First-principles data

rhombohedral F6 Mg1 Pb1 in R-3, no. 148, hole transport
functional: r2SCAN+SOC
remark: The holes are so heavy that they may hop rather than move in bands, which the calculation assumes
Seebeck coefficient at 900 K and a carrier concentration of 1e+18 cm⁻³: 943 μV K⁻¹
Seebeck coefficient at 900 K and a carrier concentration of 1e+19 cm⁻³: 745 μV K⁻¹
Seebeck coefficient at 900 K and a carrier concentration of 1e+20 cm⁻³: 547 μV K⁻¹
Seebeck coefficient at 900 K and a carrier concentration of 1e+21 cm⁻³: 348 μV K⁻¹

rhombohedral Ag3 F7 Ti1 in R3m, no. 160, conduction-band electrons
functional: HSE06+SOC
Seebeck coefficient at 900 K and a carrier concentration of 1e+18 cm⁻³: -592 μV K⁻¹
Seebeck coefficient at 900 K and a carrier concentration of 1e+19 cm⁻³: -394 μV K⁻¹
Seebeck coefficient at 900 K and a carrier concentration of 1e+20 cm⁻³: -205 μV K⁻¹
Seebeck coefficient at 900 K and a carrier concentration of 1e+21 cm⁻³: -62 μV K⁻¹

monoclinic potassium hexachlorostannate(IV) (K2SnCl6) in P2_1/c, no. 14, conduction-band electrons
functional: r2SCAN+SOC
Seebeck coefficient at 900 K and a carrier concentration of 1e+18 cm⁻³: -594 μV K⁻¹
Seebeck coefficient at 900 K and a carrier concentration of 1e+19 cm⁻³: -397 μV K⁻¹
Seebeck coefficient at 900 K and a carrier concentration of 1e+20 cm⁻³: -208 μV K⁻¹
Seebeck coefficient at 900 K and a carrier concentration of 1e+21 cm⁻³: -55 μV K⁻¹

K3NaCr2O8 in P-3m1, holes
functional: HSE06+SOC
Seebeck coefficient at 900 K and a carrier concentration of 1e+18 cm⁻³: 888 μV K⁻¹
Seebeck coefficient at 900 K and a carrier concentration of 1e+19 cm⁻³: 690 μV K⁻¹
Seebeck coefficient at 900 K and a carrier concentration of 1e+20 cm⁻³: 492 μV K⁻¹
Seebeck coefficient at 900 K and a carrier concentration of 1e+21 cm⁻³: 293 μV K⁻¹

orthorhombic barium monogermanide (BaGe) in Cmcm, no. 63, hole transport
functional: r2SCAN+SOC
remark: The undoped crystal's own electrons and holes change the coefficient by 10 μV/K or more up to 10²⁰ per cm³ at 300 K, up to 10²¹ at 600 K and up to 10²¹ at 900 K, and the second set's often at heavier doping and lower temperature too. Those values, of which some even have their sign reversed, hang on the overlap, and on giving electrons and holes the same relaxation time. r2SCAN can close a real gap. HSE06 gives these bands no gap
Seebeck coefficient at 900 K and a carrier concentration of 1e+18 cm⁻³: -19 μV K⁻¹
Seebeck coefficient at 900 K and a carrier concentration of 1e+19 cm⁻³: -19 μV K⁻¹
Seebeck coefficient at 900 K and a carrier concentration of 1e+20 cm⁻³: -15 μV K⁻¹
Seebeck coefficient at 900 K and a carrier concentration of 1e+21 cm⁻³: 12 μV K⁻¹

swedenborgite (NaBe4SbO7), conduction-band electrons
functional: r2SCAN+SOC
Seebeck coefficient at 900 K and a carrier concentration of 1e+18 cm⁻³: -642 μV K⁻¹
Seebeck coefficient at 900 K and a carrier concentration of 1e+19 cm⁻³: -445 μV K⁻¹
Seebeck coefficient at 900 K and a carrier concentration of 1e+20 cm⁻³: -255 μV K⁻¹
Seebeck coefficient at 900 K and a carrier concentration of 1e+21 cm⁻³: -92 μV K⁻¹

tetragonal N2 Te1 Th2 in I4/mmm, no. 139, conduction-band electrons
functional: r2SCAN+SOC
Seebeck coefficient at 900 K and a carrier concentration of 1e+18 cm⁻³: -815 μV K⁻¹
Seebeck coefficient at 900 K and a carrier concentration of 1e+19 cm⁻³: -616 μV K⁻¹
Seebeck coefficient at 900 K and a carrier concentration of 1e+20 cm⁻³: -418 μV K⁻¹
Seebeck coefficient at 900 K and a carrier concentration of 1e+21 cm⁻³: -221 μV K⁻¹

BiGeF5 in P1, electrons
functional: r2SCAN+SOC
Seebeck coefficient at 900 K and a carrier concentration of 1e+18 cm⁻³: -740 μV K⁻¹
Seebeck coefficient at 900 K and a carrier concentration of 1e+19 cm⁻³: -542 μV K⁻¹
Seebeck coefficient at 900 K and a carrier concentration of 1e+20 cm⁻³: -344 μV K⁻¹
Seebeck coefficient at 900 K and a carrier concentration of 1e+21 cm⁻³: -148 μV K⁻¹